Calculated properties

Ba₃SiO₅ (#140) / r2SCAN / hole mass (in the ab plane) 0.92 m_e
OsBiO₄ (#15) / r2SCAN / largest atomic moment 1.12 μB / magnetisation 0.00 T / lead of parallel spins over the best other order -208 meV per magnetic atom